Simulation summary

Crystal; Symmetry; System; Method; Remark; Result
C; Fd-3m; substitutional aluminum next to substitutional nitrogen; DFT-HSE06; shallow levels aren't counted; "maximum stable charge 1 e; lowest charge at which the defect is stable -2 e"
rutile GeO2; P42/mnm; As on Ge's site next to interstitial H; DFT-HSE06; shallow levels aren't counted; "maximum stable charge 2 e; lowest charge at which the defect is stable 0 e"
2H-MoS2; -; chlorine-for-sulfur substitution next to the sulfur vacancy; DFT-HSE06; "Cl_S–v_S(+1) has its parts in two layers; shallow levels aren't counted"; maximum stable charge 1 e
monoclinic ZrO2; P21/c; Hf on Zr's site next to Ta on Zr's site; DFT-HSE06; shallow levels aren't counted; "maximum stable charge 1 e; lowest charge at which the defect is stable 0 e"
zincblende ZnSe; F-43m; zinc vacancy next to interstitial hydrogen; DFT-HSE06; "the host may rearrange around v_Zn–H_i(+1); shallow levels aren't counted"; maximum stable charge 1 e
zinc-blende AlAs; F-43m; Si on Al's site next to a vacancy of Al; DFT-HSE06; "Si_Al–v_Al can rearrange into a lower defect; shallow levels aren't counted"; "maximum stable charge 1 e; lowest charge at which the defect is stable -2 e"
2H-WS2; -; chlorine-for-sulfur substitution next to interstitial hydrogen; DFT-HSE06; shallow levels aren't counted; "maximum stable charge 2 e; lowest charge at which the defect is stable -1 e"
wurtzite GaN; -; magnesium-for-gallium substitution next to a phosphorus-for-nitrogen substitution; DFT-HSE06; "Mg_Ga–P_N(+5) may not be converged; Mg_Ga–P_N can rearrange into a lower defect; shallow levels aren't counted"; maximum stable charge 5 e
diamond cubic Si; Fd-3m; N on Si's site; DFT-HSE06; shallow levels aren't counted; "maximum stable charge 1 e; lowest charge at which the defect is stable -1 e"
α-quartz SiO2; P3221; hafnium-for-silicon substitution next to a hafnium-for-silicon substitution; DFT-HSE06; shallow levels aren't counted; "maximum stable charge 1 e; lowest charge at which the defect is stable -1 e"
beta-Ga2O3; -; nitrogen-for-oxygen substitution next to a nitrogen-for-oxygen substitution; DFT-HSE06; shallow levels aren't counted; "maximum stable charge 3 e; lowest charge at which the defect is stable -2 e"
monoclinic HfO2; P21/c; carbon-for-oxygen substitution next to a lutetium-for-hafnium substitution; DFT-HSE06; "the host may rearrange around C_O–Lu_Hf(+5); C_O–Lu_Hf(+5) may not be converged; shallow levels aren't counted"; maximum stable charge 5 e
HfSiO4; I41/amd; boron-for-silicon substitution next to a titanium-for-hafnium substitution; DFT-HSE06; "the host may rearrange around B_Si–Ti_Hf(+2); shallow levels aren't counted"; maximum stable charge 2 e
wurtzite AlN; P63mc; Li on Al's site next to Sc on Al's site; DFT-HSE06; shallow levels aren't counted; "maximum stable charge 1 e; lowest charge at which the defect is stable -2 e"
hexagonal La2O3; P-3m1; oxygen vacancy next to interstitial hydrogen; DFT-HSE06; shallow levels aren't counted; "maximum stable charge 3 e; lowest charge at which the defect is stable -3 e"